First-principles data

Calculations on tetragonal Ga₄CoTiSi in P4/mmm with r2SCAN yield a conventional cell volume (Z = 1) of 103.1 Å³ and a volume per atom of 14.73 Å³. With r2SCAN+rVV10, we obtain for tetragonal Al₂BaSe₄ in P4/nbm a volume of the unit cell (14 atoms) of 398.6 Å³. With r2SCAN, we obtain for cubic Cd₃Sb₂ in Pn-3m a cell volume V (Z = 2) of 309.3 Å³ and a volume per atom of 30.93 Å³. With TPSS, we obtain for AlBN2 in P3m1 a unit cell volume (Z = 1) of 33.24 Å³ and a volume per atom of 8.310 Å³. Calculations on hexagonal InPd₃ in P6₃/mmc with r2SCAN yield a volume of the unit cell of 128.1 Å³ and a number of atoms in the cell of 8. With r2SCAN, we obtain for hexagonal NbSnS₂ in P-6m2 a cell volume of 84.44 Å³ and a number of formula units Z of 1. With PET-MAD-S 1.6 (machine-learned potential), we obtain for tetragonal SnCu₂BeTe₄ in I-4 a conventional cell volume (Z = 2) of 434.4 Å³. Calculations on tetragonal HfBaN₂ in P4/nmm with r2SCAN yield a volume of the conventional unit cell of 143.3 Å³ and a number of formula units Z of 2.